Compound & Symmetry & Theory & Result \\
\hline
Ce2Pd4CuGa3 & P-4m2 & PBEsol & formation energy -0.64 eV/atom \\
C4H10BClN2O & P-1 & r2SCAN+rVV10 & elastic constant (C44) 8.7 GPa; elastic constant (C55) 5.8 GPa; elastic constant (C66) 9.1 GPa; elastic constant (C14) 1.5 GPa; elastic constant (C15) 2.8 GPa; elastic constant (C16) 1.3 GPa \\
NiPd3In8 & Pm-3m & HSE06 & volume 21.3 Å³/atom \\
Gd3WO6(BO3) & P6_3 & HSE06 & electronic permittivity 3.99; refractive index 2.00; birefringence 0.020; reflectance below the gap 0.111; electronic polarisability 20.5 Å³ per formula unit \\